Calculated properties

compound	space group	system	functional	result
Rh$_{2}$CdIn	P4/mmm, No. 123	-	HSE06	lowest zone-center optical phonon frequency (negative if imaginary) 130.7 cm⁻¹
Hf2Pd3Ag	P4mm	-	PBEsol	lowest zone-center optical phonon frequency (negative if imaginary) 79.16 cm⁻¹; phonon resistivity ρ$_{ph}$ perpendicular to c at T = 300 K 8.204 uOhm cm; phonon contribution to the c-axis resistivity at 300 K 13.48 uOhm cm; λ 0.137; conduction-electron mean free path at 300 K 19.95 nm
Sr$_{3}$Ag$_{2}$Sn$_{2}$P$_{4}$	P-3m1, No. 164	-	HSE06	lowest zone-center optical phonon frequency (negative if imaginary) -80.38 cm⁻¹
lead diselenide (PbSe$_{2}$)	I4/mcm, No. 140	-0.75% axial strain in the [100] direction	PET-OMAD-S (machine-learned potential)	lowest zone-center optical phonon frequency (negative if imaginary) -53.61 cm⁻¹
Zr$_{2}$NbCo$_{2}$	Immm, No. 71	-	HSE06	lowest zone-center optical phonon frequency (negative if imaginary) 116.9 cm⁻¹
ZrTi$_{2}$S$_{2}$Se$_{4}$	P3m1, No. 156	same cell size and shape as ZrSn$_{2}$S$_{2}$Se$_{4}$	r2SCAN+D3(BJ)	lowest zone-center optical phonon frequency (negative if imaginary) -39.23 cm⁻¹
Zr$_{2}$Pt$_{2}$GaSb	I-42d, No. 122	-	r2SCAN	lowest zone-center optical phonon frequency (negative if imaginary) 98.73 cm⁻¹
ReRuRhGe	F-43m	-	PBEsol	lowest zone-center optical phonon frequency (negative if imaginary) -148.3 cm⁻¹
Bi$_{2}$AsN	P4/mmm, No. 123	-	PBEsol	lowest zone-center optical phonon frequency (negative if imaginary) -253.8 cm⁻¹
RbMgCsF$_{4}$	I4mm, No. 107	-	SevenNet-l3i5 (machine-learned potential)	lowest zone-center optical phonon frequency (negative if imaginary) 66.74 cm⁻¹
LT-zirconium molybdate	-	+1% axial strain in the [010] direction	PBEsol	lowest zone-center optical phonon frequency (negative if imaginary) 29.37 cm⁻¹; average electronic part of the relative permittivity 3.738; n$_{∞}$ (orientational average) 1.933
NiLi3	P4/mmm	-	PET-OMat-S (machine-learned potential)	lowest zone-center optical phonon frequency (negative if imaginary) 104.0 cm⁻¹